First-principles data

We ran DFT (PBEsol) on Sn2SiGeO8 (space group Immm) and found that its cell volume is 248.8 Å³ and its number of formula units Z is 2.
We ran r2SCAN+U on alpha-Na2NpO4 and found that its cell volume (Z = 2) is 190.5 Å³.
When cubic yttrium titanium oxide YTi3O6 (space group Ia-3) is calculated with r2SCAN+U, the cell volume (80 atoms) is 953.6 Å³.
When monoclinic ordered Mo0.2W0.8 (space group C2/m) is calculated with DFT (PBE), the cell volume (10 atoms) is 161.0 Å³.
When rhombohedral Bi2AsSe (space group R-3m) is calculated with MACE-MPA-0 (machine-learned potential) (remark: doubtful: it relaxed to a cell whose proportions differ from the given one's by over 8%), the cell volume (hexagonal axes) is 338.1 Å³ and the number of atoms in the cell is 12.
When TaMo6 (space group R-3m) is calculated with DFT (r2SCAN), the cell volume (hexagonal axes) is 335.4 Å³ and the number of atoms in the cell is 21.
When TiVB2 (space group Pmc21) is calculated with BEEF-vdW, the cell volume (8 atoms) is 78.69 Å³ and the volume per atom is 9.836 Å³.
We ran DFT (r2SCAN) on hexagonal Y2SiI (space group P63/mmc) and found that its cell volume (8 atoms) is 226.9 Å³ and its volume per atom is 28.36 Å³.
We ran r2SCAN+rVV10 on monoclinic Tl4SiS4 (space group Cc) and found that its cell volume (36 atoms) is 970.2 Å³.
When orthorhombic intermetallic PtPd3 (space group Pmm2) is calculated with hybrid DFT (HSE06) (remark: doubtful), the cell volume (4 atoms) is 60.12 Å³.
We ran r2SCAN+U+rVV10 on monoclinic manganese americium iodide MnAmI6 (space group C2/m) and found that its cell volume (16 atoms) is 638.9 Å³.
When rhombohedral zirconium chloride ZrCl (space group R-3m) is calculated with r2SCAN+D4, the cell volume (hexagonal axes, 12 atoms) is 276.0 Å³ and the volume per atom is 23.00 Å³.
We ran bond-order (force field) on monoclinic ordered Cd0.6Zn0.4Te (space group Cm) and found that its cell volume (20 atoms) is 624.3 Å³.
When orthorhombic Ti2N2O (space group Cmc21) is calculated with DFT (PBEsol), the cell volume (Z = 4) is 325.8 Å³.
We ran DFT (PBEsol) on rhombohedral intermetallic W2Mo3 (space group R-3m) and found that its cell volume (hexagonal axes) is 232.0 Å³ and its number of formula units Z is 3.
When WPt6Ga (space group P4/mmm) is calculated with MS2, the cell volume is 118.7 Å³, the number of formula units Z is 1 and the volume per atom is 14.84 Å³.
When cubic antiperovskite Sr3SnO is calculated with MACE-MPA-0 (machine-learned potential), the cell volume is 137.4 Å³, the number of atoms in the cell is 5 and the volume per atom is 27.49 Å³.
We ran DFT (r2SCAN) on rhombohedral SbInTe2 (space group R-3m) and found that its cell volume (hexagonal axes, Z = 3) is 385.1 Å³ and its volume per atom is 32.09 Å³.
When tetragonal Mn13Si11N24 (space group P-4) is calculated with DFT (r2SCAN), the cell volume is 509.3 Å³, the number of formula units Z is 1 and the volume per atom is 10.61 Å³.
We ran DFT (r2SCAN) on MoSi2-type Zr2Pd (space group I4/mmm) and found that its cell volume (Z = 2) is 120.1 Å³.
We ran PET-OMAD-S (machine-learned potential) on monoclinic In4AsPSb2 (space group Pm) and found that its cell volume is 244.4 Å³, its number of formula units Z is 1 and its volume per atom is 30.55 Å³.
When orthorhombic thallium titanium oxide TlTi2O4 (space group Immm) is calculated with r2SCAN+rVV10, the cell volume is 200.1 Å³ and the number of formula units Z is 2.
We ran PET-OMat-S (machine-learned potential) on orthorhombic intermetallic Ni3Au3Sn2 (space group Amm2) (remark: doubtful: it relaxed to a cell whose proportions differ from the given one's by over 8%) and found that its cell volume (16 atoms) is 271.6 Å³.
We ran DFT (PBE) on monoclinic gallium aluminum phosphide Ga5AlP6 (space group Cm) and found that its cell volume (24 atoms) is 500.8 Å³.